## TaTiSi4 (F222), 1 + 1 superlattice
r2SCAN meta-GGA results
Debye temperature (elastic): 606.5 K

## InAl3N2As2 (Cm)
MACE-MPA-0 (machine-learned potential) results
remark: doubtful: it relaxed to a cell whose proportions differ from the given one's by over 8%
Debye temperature (elastic): 277.3 K

## BaIrGe2 (R-3m, rhombohedral)
HSE06 hybrid DFT results
Debye temperature (elastic): 234.4 K

## Al3B3Sb4As2 (P3m1)
r2SCAN meta-GGA results
Debye temperature (elastic): 369.4 K

## Ba2N2Cl (C2/c, monoclinic)
PET-OMAD-S (machine-learned potential) results
Debye temperature (elastic): 236.5 K

## CaZn3Ge2 (C2/m, monoclinic)
GGA-PBEsol results
Debye temperature (elastic): 223.4 K

## Ge3Si (R3m, rhombohedral)
GGA-PBEsol results
Debye temperature (elastic): 397.2 K

## Mg2HgZnSe4 (R3m, rhombohedral)
GGA-PBEsol results
Debye temperature (elastic): 204.4 K

## Zn2SiF8 (C2/m, monoclinic)
GGA-PBEsol results
Debye temperature (elastic): 393.9 K

## Lu2Ga (I4/mmm, tetragonal)
HSE06 hybrid DFT results
Debye temperature (elastic): 241.1 K

## Ca2CdZnS4 (Pmm2, orthorhombic)
PET-MAD-S 1.6+D3(BJ) (machine-learned potential) results
Debye temperature (elastic): 201.3 K

## SrCaCdP2 (Cmc21, orthorhombic)
r2SCAN meta-GGA results
Debye temperature (elastic): 324.6 K

## KBrI6 (R-3m)
GGA-PBEsol results
Debye temperature (elastic): 96.44 K

## Sn9Si (R3m)
DFT-LDA results
Debye temperature (elastic): 235.5 K

## Mg2Cd3HgSe6 (P3m1)
GGA-PBEsol results
Debye temperature (elastic): 186.1 K

## CaAlAsO (P63mc, hexagonal)
GGA-PBEsol results
Debye temperature (elastic): 434.2 K

## TiAl6 (C2/m)
r2SCAN meta-GGA results
Debye temperature (elastic): 432.9 K

## wolframite-type gallium niobate
GGA-PBEsol results
Debye temperature (elastic): 553.5 K

## Cu3In2AlO6 (C2/m, monoclinic)
GGA-PBEsol results
Debye temperature (elastic): 413.8 K

## Ge11C (C2, monoclinic)
GGA-PBEsol results
Debye temperature (elastic): 332.9 K

## RbIBr (C2/m, monoclinic)
MACE-MPA-0 (machine-learned potential) results
Debye temperature (elastic): 93.77 K

## Ba3Sr3Pb2SbGe3 (C2)
GGA-PBEsol results
Debye temperature (elastic): 191.2 K

## SrCaS2 (R-3m)
r2SCAN meta-GGA results
Debye temperature (elastic): 392.2 K

## W2IrPt (P4/mmm, tetragonal)
r2SCAN meta-GGA results
Debye temperature (elastic): 407.7 K